## TiNbCo4 [F-43m]
PBE results
unit-cell volume: 299.1 Å³
number of formula units Z: 4
volume per atom: 12.46 Å³

## cuprous aluminate [I-42d]
vdW-DF2 results
unit cell volume (16 atoms): 191.1 Å³

## O5Sn2TaTl2 [P21/c]
r²SCAN results
unit-cell volume: 1424 Å³
number of atoms in the cell: 80
volume per atom: 17.80 Å³

## NaAlSi2 [I-42d]
r²SCAN results
volume of the conventional unit cell (Z = 8): 645.8 Å³

## SiO2 [I41/amd]
MACE-MPA-0 (machine-learned potential) results
unit cell volume (Z = 4): 107.3 Å³

## AuO2V [R-3m]
PBE+D3(BJ) results
unit cell volume (hexagonal axes): 159.8 Å³
number of formula units Z: 3

## Ca3Ga3O12Sn2 [Ia-3d]
r²SCAN results
volume of the conventional unit cell: 1998 Å³
number of formula units Z: 8
volume per atom: 12.49 Å³

## FeSi [P21/c]
r²SCAN results
unit cell volume: 86.54 Å³
number of formula units Z: 4

## MgZn2Te2Se [P3m1]
r²SCAN results
cell volume (Z = 1): 167.6 Å³

## AgNbO2S [Ima2]
PBEsol results
cell volume V (Z = 4): 299.3 Å³

## Cs2Hg3I8 [Cm]
LAK results
unit cell volume (26 atoms): 1258 Å³

## HgSSeZn [R3m]
Stillinger-Weber (force field) results
cell volume (hexagonal axes, 12 atoms): 285.2 Å³
volume per atom: 23.77 Å³